Computed values

| Compound | Symmetry | Case | Method | Remark | Result |
|---|---|---|---|---|---|
| Sr2AuIn2 | Amm2 | - | r²SCAN | - | spectral width of the indefinite-permittivity range 0.00 eV; average interband dielectric loss factor ε″ over the 800–2500 nm band 34 |
| Li/CdTe(001) interface | - | - | r²SCAN | - | interfacial energy -3.09 J m⁻² |
| ZnAlON | Pca2_1 | - | r²SCAN | - | vibrational free energy at 50 K 79 meV atom⁻¹; vibrational free energy at 100 K 78 meV atom⁻¹; vibrational free energy at 200 K 72 meV atom⁻¹; vibrational free energy at 298 K 59 meV atom⁻¹; vibrational free energy at 600 K -14 meV atom⁻¹; vibrational free energy at 1000 K -165 meV atom⁻¹ |
| Hg2Zn3S5 | R3m | - | SevenNet-l3i5 (machine-learned potential) | without LO-TO splitting | highest Γ-point phonon frequency 314 cm⁻¹ |
| Ba2SbCl | Pnma | - | r2SCAN+rVV10 | - | principal EFG component V_zz at the Sb site -3.99 ×10²¹ V/m²; electric field gradient asymmetry η at the antimony nucleus 0.78; absolute value of the nuclear quadrupole coupling constant of antimony 52.3 MHz; highest nuclear quadrupole resonance frequency of antimony 14.4 MHz; principal EFG component V_zz at the Cl site -1.30 ×10²¹ V/m²; electric field gradient asymmetry η at the chlorine nucleus 0.52 |
| EuMn4Al8 | I4/mmm | - | r²SCAN | - | volume 16 A^3/atom |
| SO2F2 | P4_12_12 | - | HSE06 | - | calculated E_gap 8.3 eV |
| Ba2Al2Bi3 | C2/m | - | HSE06 | - | calculated E_g^SOC 0.00 eV |
| Rb4AgCd3F12 | Im-3m | - | HSE06 | - | calculated E_gap 2.0 eV |
| Tl2PbSnF6 | P1 | - | r²SCAN | - | first-neighbor distance r(Sn–F) 2.08 angstrom; first-neighbor distance r(Pb–F) 2.19 angstrom; first-neighbor distance r(Tl–F) 2.63 angstrom |
| Ta2WIr | P4/mmm | - | r²SCAN | - | formation enthalpy -0.4 eV atom⁻¹ |
| Y8Al3Ge9 | C2/m | - | r²SCAN | - | volume 21 A^3/atom |
| beta-K2Te2 | P6_3/mmc | - | HSE06 + spin-orbit coupling | - | intrinsic electron or hole concentration at 600 K 3.5e+14 per cm³; intrinsic electron or hole concentration at 900 K 3.6e+16 per cm³ |
| Sc2PC | R-3m | in the Sc2PO lattice | r²SCAN | - | basal-plane ρλ 9.616 10⁻¹⁶ Ω m²; ρλ along the c-axis 10.88 10⁻¹⁶ Ω m² |
| SrSn2 | P-3m1 | - | r²SCAN | - | DOS at E_F 0.087 per eV per atom |
| BaZn11Al | C2/m | - | r²SCAN | - | barium 5d density of states at the Fermi energy per eV per barium atom 0.52; zinc 3d density of states at the Fermi energy per eV per zinc atom 0.005; aluminum 3p density of states at the Fermi energy per eV per aluminum atom 0.26 |
| Pt7Co | Fm-3m | in the Ru7Co lattice | optB86b-vdW | - | magnetic moment per atom 0.4 Bohr magnetons per atom |
| AgInGeSe4 | I-4 | - | r2SCAN+rVV10 | - | volume 26 A^3/atom |
| C14H10CdN6Zn | Cccm | - | r2SCAN+rVV10 shifted to the HSE06 gap | - | photon energy at which the direct absorption coefficient reaches 1 μm⁻¹ 5.26 eV; calculated energy difference ΔE (absorption onset minus band gap) 0.06 eV; photon energy at which the direct absorption coefficient reaches 10 μm⁻¹ 5.58 eV; direct absorption coefficient at 589 nm 0.00 per μm; ideal solar cell efficiency for a 0.5 μm thick absorber with direct absorption only 0.0 % |
| Rb2PtBrCl3 | Amm2 | - | r2SCAN+rVV10 | - | formation enthalpy -1.5 eV atom⁻¹ |
| Li2ClBr | P-4m2 | under 1 GPa | r2SCAN+D3(BJ) | - | lowest optical-branch frequency at the BZ center (negative for an imaginary mode) 86.72 cm⁻¹; average high-frequency dielectric constant 2.609; static refractive index n(0) averaged over directions 1.615; birefringence (n_e − n_o) -0.001 |
| Ca2Ni3PdP4 | P-4m2 | - | r²SCAN | - | DOS at E_F 0.52 per eV per atom |
| C4H6N4O4 | P-1 | - | r2SCAN+rVV10 | - | mean C Bader volume 7.9 Å³; mean H Bader volume 3.5 Å³; mean O Bader volume 16.0 Å³; mean N Bader volume 11.6 Å³ |
| Li4NiMoO6 | C2 | - | r2SCAN+U shifted to the HSE06 gap | - | long-wavelength refractive index 2.18; high-frequency dielectric constant 4.75; RI at 589 nm 2.29; birefringence Δn at long wavelengths 0.111; Δn(589 nm) 0.145; Abbe number (ν_d) 12 |